Calculated properties

1. Y2SiSe (I4_1/amd): HISS calculated band gap 0.0 eV
2. PrNiIn (P-62m): r²SCAN imaginary part of the interband dielectric function at 3 eV 13, imaginary part of the interband dielectric function at 5 eV 5.9
3. LaBiSe (P4/nmm): r2SCAN+rVV10 D_calc 8.06 g/cm^3, ΔE vs. competing phases -72 meV per atom, cohesive energy 4.82 eV atom⁻¹, DOS at the Fermi level 0.06 per eV per atom
4. CaY2S4 (Pnma): r2SCAN with spin–orbit coupling spin splitting of the valence band 0.00 meV, VB spin-splitting coefficient α 0.00 eV Å, CB spin splitting 0.00 meV, coefficient α of the linear-in-k spin splitting in the conduction band 0.00 eV Å
5. Cs2CuBrCl6 (I4/mmm): r2SCAN+rVV10 shifted to the HSE06 gap direct optical absorption onset E_onset at 10 μm⁻¹ 1.41 eV, η_max of an ideal 0.5 μm thick solar cell (direct transitions only) 33.2 %
6. NaCuUS3 (Cmcm): r²SCAN Vzz at the Na nucleus -0.27 ×10²¹ V/m², Na quadrupolar asymmetry parameter ηQ 0.93, unsigned quadrupole coupling constant (QCC) of Na 0.676 MHz, highest Na NQR frequency 0.384 MHz, Vzz at the Cu nucleus 0.58 ×10²¹ V/m², Cu quadrupolar asymmetry parameter ηQ 0.13
7. SrAuSn (P-6m2): r²SCAN unscreened intraband plasma energy 4.48 eV, minimum Drude plasma frequency over polarization directions 3.59 eV, lowest plasmon energy 2.31 eV, width of the transparent region above the plasmon frequency 0.13 eV, percentage of solar radiation absorbed by an opaque slab 44 %
8. TiTaW2 (F-43m): BEEF-vdW bulk elastic modulus 222 GPa
9. CuCo3O4 (C2): r2SCAN+U E_form -1.1 eV atom⁻¹
10. YNiP2 (P4/nmm): r²SCAN imaginary part of the interband dielectric function at 3 eV 9.7, imaginary part of the interband dielectric function at 5 eV 7.5
11. InS (Pnnm), uniaxial strain ε = +0.5% along [001]: GGA-PBEsol (remark: doubtful: it relaxed to a cell whose proportions differ from the given one's by over 8%) electron effective mass 0.24 m_0; vs observed: unstrained InS (orthorhombic, Pnnm): electron mass 0.4 m_e
12. zinc-blende CuO, uniaxial strain ε = -2.4% along [110]: HISS calculated band gap 0.0 eV
13. CaGd2O4 (Fd-3m): r²SCAN maximum spin moment within an atomic sphere 6.86 μB, splitting between spin-up and spin-down bands averaged over the top 1 eV of filled states 0.042 eV, average spin splitting in the lowest 1 eV of unoccupied states 0.024 eV, energy of the lowest competing magnetic order relative to the lowest altermagnetic order 0.0 meV per magnetic atom
14. Ta4BS5 (C2/m): r²SCAN CIELAB lightness L* 73, CIELAB a* -1, b* value -3, CIE 1976 a,b chroma 3
15. Ba2RuO2Se2 (C2/m): r²SCAN single-axis rms displacement u_rms (Ba, 0 K) 0.038 Å, single-axis rms displacement u_rms (Ru, 0 K) 0.035 Å, single-axis rms displacement u_rms (O, 0 K) 0.059 Å, single-axis rms displacement u_rms (Se, 0 K) 0.042 Å
16. K2CeAu2Se4 (C2/m): r2SCAN+rVV10 electron effective mass 20.00 m_0
17. NbVO4 (I41md): r2SCAN+U E_form -2.8 eV atom⁻¹
18. La2IrPtZn4 (Amm2), 193Ir Mössbauer spectroscopy: r²SCAN Ir Mössbauer isomer shift with respect to iridium metal 1.17 mm/s
19. ordered Hf0.25Zr0.75O2 (P1), n-type carriers: HSE06 with spin–orbit coupling thermoelectric power (TEP) at 900 K with doping of 1e+18 per cubic centimetre -839 uV/K, thermoelectric power (TEP) at 900 K with doping of 1e+19 per cubic centimetre -641 uV/K, thermoelectric power (TEP) at 900 K with doping of 1e+20 per cubic centimetre -443 uV/K, thermoelectric power (TEP) at 900 K with doping of 1e+21 per cubic centimetre -248 uV/K
20. BaAgGaGe2 (I-4m2): PET-MAD-S 1.6 (machine-learned potential) (remark: without LO-TO splitting) ω_max(Γ) 189 cm⁻¹
21. gray Se, (10-10) slab, Se termination above Se and Se: r2SCAN+rVV10 Se surface-atom displacement along the outward normal, referenced to the slab center -0.01 Å
22. Ni3Ti-type HfPt3: r²SCAN (remark: without LO-TO splitting) ω_max(Γ) 183 cm⁻¹
23. Sc3Rh2 (P4/mmm): r²SCAN G-modulus 48.3 GPa, Young's modulus (Y) 126 GPa, Poisson's ratio 0.31, D_calc 6.21 g/cm^3, inverse volume compressibility 106 GPa, elastic anisotropy (universal index) 0.32
24. CaAu10Ga2 (Fmmm): r²SCAN unsigned quadrupole coupling constant (QCC) of Ga 11.7 MHz, highest Ga NQR frequency 5.91 MHz
25. Ba2MgAs2 (Cmc21): r²SCAN index of refraction for a-polarized light 2.850, refractive index nb (E ∥ b) 2.773, refractive index for light polarized along the c axis 2.873
26. non-crystalline Ni–Zr–W–N (55 at.% Ni, 26 at.% Zr, 9 at.% W and 10 at.% N): r²SCAN (remark: a learned potential made the glass) material density 9.03 g/cm^3
27. Ba2PtAg (Amm2): r²SCAN CIELAB lightness L* 69, CIELAB a* 4, b* value -1, CIE 1976 a,b chroma 4
28. CsSnBrCl2 (I4/mcm): r2SCAN+rVV10 convex hull distance ΔE_hull 14 meV per atom, cohesive energy 3.26 eV atom⁻¹, D_calc 3.87 g/cm^3, heat of formation with spin-orbit effects included -1.581 eV atom⁻¹
29. Ag4SbPS6 (Cm): r²SCAN D_calc 4.79 g/cm^3, ΔE vs. competing phases 39 meV per atom, cohesive energy 3.15 eV atom⁻¹
30. Ti3Co2In3 (P-62m): r²SCAN imaginary part of the interband dielectric function at 0.5 eV 57, imaginary part of the interband dielectric function at 0.75 eV 34, imaginary part of the interband dielectric function at 1 eV 27, imaginary part of the interband dielectric function at 1.25 eV 32, imaginary part of the interband dielectric function at 1.5 eV 34, imaginary part of the interband dielectric function at 2 eV 24
31. VCrGe2 (Fm-3m), spin-unpolarized: r²SCAN E_form 0.3 eV atom⁻¹
32. perovskite ErFeO3, 600 K: r2SCAN+U median heat-carrier MFP 19 nm, median heat-carrier speed 2.9 km/s, median phonon lifetime (heat-carrying modes) 5.3 ps